First-principles data

According to PBEsol, Sc4SnN2Se (space group P-6m2) (on the lattice of Sc4SnC2Se) has a resistivity from phonons at 300 K (in the basal plane) of 20.23 μΩ cm, an electron-phonon coupling constant λ of 0.306 and an electrons' mean free path at 300 K of 6.734 nm.

According to HSE06, C vacancy in DyAl3C3 (space group P63/mmc) (site 4f at 1/3 2/3 0.09) (remark: further charges may be stable; By its imaginary polar vibration the perfect crystal would distort at 0 K, and these numbers are for the undistorted form; 4f levels left out) has a transition level above valence band (+2/+1) of 0.48 eV, a transition level below conduction band (+2/+1) of 0.00 eV, a transition level above valence band (+1/0) of 0.48 eV and a transition level below conduction band (+1/0) of 0.00 eV.

According to HSE06, Bi2Se3(100) (space group P21/m) (14.4 Å film) has a theoretical band gap of 1.6 eV. In the lab, bulk Bi2Se3 (phase not stated) shows a band gap of 0.3 eV (direct).

At the r2SCAN+rVV10 level, C12H14Br2N2PdS (space group P-1) shows a distance to the next valence band of 0.01 eV.

At the r2SCAN level, Ga2AgRh4Fe (space group P4/mmm) shows an electrons per atom (filled shells, Ga 4s) of 1.2, a band centre from the Fermi level (filled shells, Ga 4s) of -7.13 eV, an electrons per atom (filled shells, Ga 4p) of 2.2 and a band centre from the Fermi level (filled shells, Ga 4p) of -3.78 eV.

At the r2SCAN level, Th2S3 (space group Pnma) shows a shear modulus of 48 GPa and a Young's modulus of 124 GPa.

At the r2SCAN+rVV10 level, F-43m ZnS(110) on Pnna SnWO4(010) shows a work of separation of 0.358 J/m², a shortest distance across of 1.99 Å and an interface dipole of 1.36 eV.

According to r2SCAN, Ga2Cu3Sr (space group Cmcm) has an energy of formation of -0.3 eV/atom.

At the r2SCAN level, Nb5Ga13 (space group Cmmm) shows a nearest neighbours (Ga–Ga) of 2.57 Å and a nearest neighbours (Nb–Ga) of 2.66 Å.

According to r2SCAN+U+rVV10, CoSb2S2O4F12 (space group P-1) has a site moments (Co) of 2.65 μB.

According to r2SCAN+D3(BJ), ReW3S8 (space group P-6m2) has a volume of 18 Å³/atom.

According to r2SCAN with HSE06 band edges, a substitutional F impurity at the O site in BiSrO3 (space group P21/c) (site 4e at 0.34 0.04 0.24) (remark: further charges may be stable) has a transition level above valence band (+1/-1) of 0.83 eV and a transition level below conduction band (+1/-1) of 0.36 eV.

According to PBEsol, Sn2Cu2Ca (space group I4/mmm) has an energy of formation of -0.3 eV/atom.

At the r2SCAN level, Al2PtHf (space group Cmcm) shows a bulk modulus of 155 GPa.

At the r2SCAN+rVV10 shifted to the HSE06 gap level, ordered K0.5Li0.5AgI2 (space group I222) shows a theoretical onset above band gap of 1.13 eV, an onset of direct absorption at 10 per μm of 3.91 eV, a direct absorption at 589 nm of 0.00 per μm and an efficiency of an ideal solar cell 0.5 μm thick by direct absorption of 0.9 %.

According to r2SCAN with HSE06 band edges, Mg on Ga's site in Ag2GaBSe4 (space group I-4) (in the growth that favours it most) has a formation energy with Fermi level at valence band top (charge 0) of 0.95 eV and a formation energy with Fermi level at valence band top (charge -1) of 1.01 eV.

According to r2SCAN+rVV10, TiSi2(021) (Cmcm) deposited on La2Zr2O7(110) has a shortest distance across of 1.68 Å and an interface dipole of 2.15 eV.

At the r2SCAN+rVV10 level, C15H18ClNO (space group P21) shows a field gradient Vzz (O) of -14.5 ×10²¹ V/m², a field gradient's asymmetry (O) of 0.29, a quadrupole coupling size (O) of 9.00 MHz, a highest NQR line (O) of 2.66 MHz, a field gradient Vzz (N) of -8.54 ×10²¹ V/m² and a field gradient's asymmetry (N) of 0.03.

According to r2SCAN+rVV10, SnZrHfTe6 (space group P3m1) (+0.8% biaxial strain in the (11-20) plane) has a volume of 32 Å³/atom.

At the r2SCAN+rVV10 with HSE06 band edges level, an AlAs(100)/LaYO3(100) stack shows a valence offset (film less substrate) of 3.00 eV and a conduction offset (film less substrate) of -1.38 eV.

According to r2SCAN+U, WLa3O7 (space group P21/m) has an electron density of states mass of 3.2 m_e, an effective density of conduction states at 300 K of 1.4e+20 per cm³, a distance to the next conduction band of its spin of 0.24 eV, a hole mass of 3.7 m_e, a hole density of states mass of 6.2 m_e and an effective density of valence states at 300 K of 3.9e+20 per cm³.

According to r2SCAN, the (001) surface of Ag2Te4O11 (space group P-1) (ending in half a plane of Te over Ag) has a tensile surface stress averaged over directions of 1.5 N/m.

According to r2SCAN, CrZn2N3(010) (space group Cmc21) has a work function of 4.3 eV.

At the r2SCAN level, SnGa3Pt4Ca2 (space group P-4m2) shows a reflectance (450 nm) of 54 %, a reflectance (550 nm) of 68 %, a reflectance (633 nm) of 68 % and a reflectance (650 nm) of 68 %.

At the HSE06 level, Mg on Sc's site in spinel MgSc2Se4 (space group Fd-3m) (remark: further charges may be stable) shows a transition level above valence band (0/-1) of 0.06 eV and a transition level below conduction band (0/-1) of 1.98 eV.

According to r2SCAN + SOC, n-type conduction in PdLaAs (space group P63/mmc) (remark: The undoped crystal's own electrons and holes change the coefficient by 10 μV/K or more up to 10²¹ per cm³ at 300 K, up to 10²¹ at 600 K and up to 10²¹ at 900 K, and the second set's often at heavier doping and lower temperature too. Those values, of which some even have their sign reversed, hang on the overlap, and on giving electrons and holes the same relaxation time. r2SCAN can close a real gap. HSE06 gives these bands no gap) has a Seebeck coefficient at 300 K (doping 1e+19 per cm³) of -9 μV/K, a Seebeck coefficient at 300 K (doping 1e+20 per cm³) of -16 μV/K and a Seebeck coefficient at 300 K (doping 1e+21 per cm³) of -44 μV/K.

According to r2SCAN, Zn5PtZr(102) (space group P4/mmm) has a work function of 4.2 eV.

At the r2SCAN+rVV10 level, BiAgCsCl6 (space group C2) shows an energy above hull of 80 meV/atom, a cohesive energy of 2.85 eV/atom, a density of 3.51 g/cm³ and a formation energy with spin-orbit coupling of -1.203 eV/atom.

According to r2SCAN, V3SnAg2S6 (space group P-62m) has a states at the Fermi level per eV per atom of its element (Ag 4d) of 0.17, a states at the Fermi level per eV per atom of its element (Sn 5s) of 0.038, a states at the Fermi level per eV per atom of its element (Sn 5p) of 1.56, a states at the Fermi level per eV per atom of its element (V 3d) of 1.15 and a states at the Fermi level per eV per atom of its element (S 3p) of 0.14.

At the r2SCAN level, Ba4Nb2TeO12 (space group R3m) shows a strongest infrared line of 213 cm-1, a strongest infrared line's intensity of 3434 km/mol, a total infrared intensity of 19852 km/mol and a highest polar longitudinal frequency of 863 cm-1.

At the r2SCAN+U level, CsFeHPO4F2 (space group C2221) shows a largest spin moment within a sphere of 4.05 μB and a best other order less best altermagnet of -0.7 meV per magnetic atom.

According to r2SCAN, PuNa2CsF6 (space group R3) has an energy above hull of 66 meV/atom, a cohesive energy of 4.51 eV/atom, a density of 5.14 g/cm³ and a formation energy with spin-orbit coupling of -3.368 eV/atom.